Calculated properties

Crystal & Space group & Functional & Result \\
\hline
AuCu3-type Pt$_{3}$Nd & - & r2SCAN & interband ε2 (3 eV) 18; interband ε2 (5 eV) 13 \\
orthorhombic ZnCdCa$_{2}$Se$_{4}$ & Amm2, #38 & rMGGAC & mean electron mass 0.26 electron masses \\
triclinic TaK$_{2}$I$_{2}$Br$_{4}$ & P$\bar{1}$, #2 & HSE06 & theoretical least direct gap 1.34 eV \\
Ni3Cu & I4/mmm & r²SCAN with spin–orbit coupling & spin magnetisation 0.50 T \\